crystal  symmetry  system  functional  remark  formation enthalpy [eV atom⁻¹]  experiment
CsK2AlAs2  Ibam  -  r2SCAN+rVV10  -  -0.6  -
tetragonal Cu6S2Se  No. 139  -  DFT-PBEsol  -  -0.1  -
tetragonal BaZn2GeSn  No. 107  -  r2SCAN+SOC  -  -0.4  -
BaSrIn2Sn2H2  Pm  1 + 1 superlattice  r2SCAN+D3(BJ)  doubtful: it includes the strain energy of another functional's geometry  -0.6  -
tetragonal intermetallic FeRh2In  No. 123  -  r2SCAN+rVV10  -  -0.4  -
trigonal Sn2TiS3Se3  No. 156  -  HSE06+D3(BJ)  -  -0.8  -
tetragonal Li2O2 (dilithium peroxide)  No. 136  -  DFT-r2SCAN  -  -1.5  Li2O2 (P63/mmc): formation enthalpy = -633 kJ/mol (298 K)
orthorhombic intermetallic IrGa2  No. 71  -  r2SCAN+SOC  -  -0.4  -
rhombohedral HgCdSTe  No. 160  -  DFT-PBEsol  -  -0.3  -
LaxY1−xNbO4 (x = 0.75)  No. 15  random-alloy phase  DFT-r2SCAN  -  -3.4  -
monoclinic magnesium phosphide MgP2  No. 14  -  DFT-r2SCAN  -  -0.5  -
La2AgBi  P4/mmm  -  r2SCAN+rVV10  -  -0.7  -
trigonal lanthanum aluminum germanide La3Al4Ge6  No. 164  -  DFT-r2SCAN  -  -0.6  -
BeCuGe2As4  I-42m  -  DFT-r2SCAN  -  -0.1  -
RbUOBr4  C2/m  -  r2SCAN+rVV10  -  -2.1  -
monoclinic iridium platinum antimonide IrPtSb4  No. 14  -  DFT-r2SCAN  -  -0.4  -
tetragonal silver zinc indium selenide AgZnInSe3  No. 122  -  r2SCAN+rVV10  -  -0.6  -
Au2GaSi2  P21/m  -  DFT-r2SCAN  -  -0.1  -
tetragonal intermetallic YNi2Sn2  No. 139  -  DFT-r2SCAN  -  -0.4  -
trigonal intermetallic Sc2Cu3Zn  No. 164  -  DFT-PBEsol  -  -0.2  -
rhombohedral CuGe4S2Se3  No. 160  -  PET-OMAD-S (machine-learned potential)  -  -0.2  -
tetragonal barium copper osmium oxide Ba2CuOsO6  No. 139  -  DFT-r2SCAN  -  -1.9  -
cubic cesium potassium aluminum chloride Cs2KAlCl6  No. 225  -  DFT-r2SCAN  -  -2.1  -
GdTaO4  I41/a  -  DFT-r2SCAN  -  -3.5  -